Simulation summary

Crystal	Space group	Case	Theory	Remark	Result
RbMgInCl6	P312	-	r²SCAN+rVV10	-	energy above the convex hull 12 meV/atom; cohesive energy 3.39 eV per atom; mass per unit volume 2.74 g/cm^3
RhSi3P2	P1	-	r²SCAN	-	number of 4d electrons per rhodium atom in filled states 8.3; occupied Rh 4d band centre relative to the VBM -3.09 eV; number of 3p electrons per silicon atom in filled states 2.6; occupied Si 3p band centre relative to the VBM -3.94 eV; number of 3p electrons per phosphorus atom in filled states 3.6; occupied P 3p band centre relative to the VBM -3.91 eV
AgY2Sc	P4/mmm	-	HSE06	-	softest optical mode frequency at q = 0 (negative if unstable) 81.17 cm⁻¹
Zr6Cu16Al7	Fm-3m	-	r²SCAN	-	calculated E_gap 0.00 eV
Pd5GeSi	P4/mmm	-	r²SCAN	-	elastic modulus c11 245 GPa; elastic modulus c12 164 GPa; elastic modulus c13 132 GPa; elastic modulus c33 256 GPa; elastic modulus c44 74.5 GPa; elastic modulus c66 95.1 GPa
PbMnO(BO3)	Pnma	-	r²SCAN+U	-	lead electric field gradient (V_zz) -21.3 ×10²¹ V/m²; (V_xx − V_yy)/V_zz at the Pb site 0.89; manganese electric field gradient (V_zz) -1.72 ×10²¹ V/m²; (V_xx − V_yy)/V_zz at the Mn site 0.41; absolute value of the nuclear quadrupole coupling constant of manganese 13.7 MHz; highest ν_NQR(Mn) 3.99 MHz
Y2SnTe4	C2/m	-	r²SCAN+SOC	The undoped crystal's own electrons and holes change the coefficient by 10 μV/K or more up to 10¹⁸ per cm³ at 600 K and up to 10¹⁹ at 900 K, and the second set's often at heavier doping and lower temperature too. Those values, of which some even have their sign reversed, hang on the gap, and on giving electrons and holes the same relaxation time. r2SCAN usually makes a gap too narrow. HSE06 gives these bands a gap of 0.77 eV	intrinsic Seebeck coefficient along the direction of highest electrical conductivity at 300 K -482 μV/K; intrinsic Seebeck coefficient along the direction of highest electrical conductivity at 600 K -288 μV/K; intrinsic Seebeck coefficient along the direction of highest electrical conductivity at 900 K -221 μV/K; thermoelectric power of the undoped crystal along its second-best conducting axis at 300 K -69 μV/K; thermoelectric power of the undoped crystal along its second-best conducting axis at 600 K -166 μV/K; thermoelectric power of the undoped crystal along its second-best conducting axis at 900 K -92 μV/K
K4Sn3Se8	Ccce	-	HSE06	-	calculated lowest direct bandgap 2.41 eV; calculated electronic band gap E_g with SOC included 2.34 eV
Al2BNP2	Cm	lattice fixed to that of Ga2BNP2	r²SCAN	-	softest optical mode frequency at q = 0 (negative if unstable) 193.4 cm⁻¹
GeAs2Te4	R-3m	-	r²SCAN+rVV10	has imaginary modes	softest phonon mode frequency (negative if unstable) -72 cm⁻¹; highest lattice vibrational frequency 196 cm⁻¹
Zn3TeSe2	Cc	Se self-interstitial, in the growth regime where the defect forms most readily	r²SCAN+rVV10 with HSE06 band edges	-	E_f(q = +2, E_F = E_VBM) 2.40 eV; E_f(q = +1, E_F = E_VBM) 2.56 eV; E_f(q = 0, E_F = E_VBM) 2.86 eV; E_f(q = -1, E_F = E_VBM) 5.32 eV; E_f(q = -2, E_F = E_VBM) 7.35 eV
Ta5W4Zn	P4/mmm	-	r²SCAN	-	N(E_F) including spin-orbit coupling 0.64 per eV per atom; cohesive energy E_c including the spin-orbit interaction 7.02 eV per atom
Zr4Ir2In5	P2/m	-	r²SCAN	-	average Zr Bader charge 1.48 e; average Ir Bader charge -1.81 e; average In Bader charge -0.46 e
CaYAgSe3	P2_1/m	-	HSE06	-	calculated E_gap 1.59 eV
Ca4MgZnIn2	R-3m	-	r²SCAN	-	ρλ along the worst axis 19.6 ×10⁻¹⁶ Ω m²
Zr4AsP3	R-3m	-	r²SCAN	-	interband contribution to ε_2 at 0.5 eV 55; interband contribution to ε_2 at 0.75 eV 28; interband contribution to ε_2 at 1 eV 41; interband contribution to ε_2 at 1.25 eV 22; interband contribution to ε_2 at 1.5 eV 14; interband contribution to ε_2 at 2 eV 10
YNi2Pt3	P6/mmm	-	r²SCAN	-	interband contribution to ε_2 at 3 eV 14; interband contribution to ε_2 at 5 eV 4.8
C18H30N4O8S2	P-1	-	HSE06	-	calculated E_gap 4.24 eV
Bi3O5	P-1	-	r²SCAN	-	energy above the convex hull 64 meV/atom; cohesive energy 3.79 eV per atom; mass per unit volume 8.77 g/cm^3; ΔE_f with SOC -0.985 eV per atom
Pb9(ClO4)2F16	R-3	-	r²SCAN+SOC	-	hole-band spin splitting 0.00 meV; spin-splitting parameter α of the valence band 0.00 eV Å; spin-splitting energy ΔE (CB) 0.00 meV; linear spin-splitting coefficient of the conduction band 0.00 eV Å
GeSiO4	C222_1	-	AFQMC on cohesion (against r²SCAN)	-	change in cohesive energy on going from DFT to auxiliary-field QMC 0.02 eV per atom
takedaite (calcium orthoborate)	-	Be dopant on a B site, in the growth regime where the defect forms most readily	r²SCAN with HSE06 band edges	further charges may be stable	formation energy ΔE_f with the Fermi level at the center of the bandgap -0.32 eV
R-3m AgScO2(0001) on Pna21 BeSiN2(100)	-	-	r²SCAN+rVV10 with HSE06 band edges	-	valence band offset of AgScO2 with respect to BeSiN2 2.28 eV; conduction band offset of AgScO2 with respect to BeSiN2 -0.70 eV
HfTi2Ta	P4/mmm	-	r²SCAN	The state that began with all its spins parallel has lost its moments, and lies 83 meV per spin above this order in r2SCAN, which is far less than parallel spins do in the model. So its spins don't follow the model, and none of these values can be relied on	average on-site plus induced spin moment μ_s per Ti 1.94 μ_B